Simulation summary

Pd5MgSi2 (No. 71)
functional: r²SCAN
product of resistivity and electron mean free path along the least favourable axis: 23.1 ×10⁻¹⁶ Ω m²

Ca2Co2AlC (Immm)
functional: r²SCAN
product of resistivity and electron mean free path along the least favourable axis: 147 ×10⁻¹⁶ Ω m²

Sn4Ga3CaBa2 (No. 115)
functional: r²SCAN
product of resistivity and electron mean free path along the least favourable axis: 23.3 ×10⁻¹⁶ Ω m²

PtIrNiTa (No. 119)
functional: r²SCAN
product of resistivity and electron mean free path along the least favourable axis: 14.0 ×10⁻¹⁶ Ω m²

Al3Ga2Mg2 (No. 12)
functional: r²SCAN
product of resistivity and electron mean free path along the least favourable axis: 18.0 ×10⁻¹⁶ Ω m²

LaSiF (No. 63)
functional: r²SCAN
product of resistivity and electron mean free path along the least favourable axis: 335 ×10⁻¹⁶ Ω m²

ZnZrHf (No. 107)
functional: r²SCAN
product of resistivity and electron mean free path along the least favourable axis: 22.6 ×10⁻¹⁶ Ω m²

titanium monosilicide (No. 63)
functional: r²SCAN
product of resistivity and electron mean free path along the least favourable axis: 24.5 ×10⁻¹⁶ Ω m²

Sn2Zn2Sr (No. 139)
functional: r²SCAN
product of resistivity and electron mean free path along the least favourable axis: 69.4 ×10⁻¹⁶ Ω m²

Ca2IrZn (Amm2)
functional: r²SCAN
product of resistivity and electron mean free path along the least favourable axis: 34.7 ×10⁻¹⁶ Ω m²

Ti5HfC5 (No. 12)
functional: r²SCAN
product of resistivity and electron mean free path along the least favourable axis: 27.0 ×10⁻¹⁶ Ω m²

In2LaBa (No. 123)
functional: r²SCAN
product of resistivity and electron mean free path along the least favourable axis: 38.0 ×10⁻¹⁶ Ω m²

VIr3In2 (P4/mmm)
functional: r²SCAN
product of resistivity and electron mean free path along the least favourable axis: 18.8 ×10⁻¹⁶ Ω m²

LaPd2PtSi (P4mm)
functional: r²SCAN
product of resistivity and electron mean free path along the least favourable axis: 21.3 ×10⁻¹⁶ Ω m²

Pd2Y6Si (No. 189)
functional: r²SCAN
product of resistivity and electron mean free path along the least favourable axis: 67.3 ×10⁻¹⁶ Ω m²

AgMg3Ba2 (No. 166)
functional: r²SCAN
product of resistivity and electron mean free path along the least favourable axis: 20.7 ×10⁻¹⁶ Ω m²